Simulation summary

La2Au6Al3 (space group R-3c) | r2SCAN | absorption of a small sphere in water (400 to 700 nm): 19 μm²/μm³ | absorption of a small sphere in water (700 to 1350 nm): 5.3 μm²/μm³